First-principles data

In the lab, CaBe(PO4)F (P21/c) shows a density of 2.94 g/cm³ (herderite, X-ray).
Q: What does r²SCAN give for CaBe(PO4)F in P21/c?
A: The shear modulus is 56.1 GPa, the Young's modulus is 141 GPa, the Poisson ratio is 0.25, the density is 3.06 g/cm³, the hydrostatic bulk modulus is 92.0 GPa and the universal anisotropy index is 0.41.

Q: What does r²SCAN give for tetragonal Y2Cu3Sn6 in I4mm, No. 107?
A: The volume is 22.4 Å³/atom.

Q: What does rev-vdW-DF2 give for orthorhombic oxygen difluoride in Pnma, No. 62 (under 6 GPa)?
A: The mean electron effective mass is 1.62 m_e.

Q: What does r2SCAN+rVV10 with HSE06 band edges give for the trigonal Ti2O(10-10)/tetragonal PtS(110) interface (remark: this method failed a lab check: a barrier's change between two metals on one substrate)?
A: The electron barrier is 0.39 eV and the hole barrier is 1.18 eV.

Task: estimate the PBEsol, at the ground state's structure result for Sr3AlO4F in I4/mcm.
Answer: estimated depth of Ce³⁺'s 5d level below the conduction band 0.75 eV

Task: estimate the HSE06 result for LiZnAlAs2 in P-4m2.
Answer: theoretical least direct gap 1.59 eV and theoretical band gap with spin-orbit coupling 1.49 eV

Q: What does r²SCAN give for hexagonal Hf5PdSb3 in P6_3/mcm, No. 193?
A: The resistivity times mean free path along worst axis is 39.4 ×10⁻¹⁶ Ω m².

Task: estimate the r2SCAN+U+rVV10 result for triclinic TlBiMn2Cl8 in P-1, No. 2.
Answer: sizes of spin moments (with spin-orbit coupling, Mn) 4.40 μB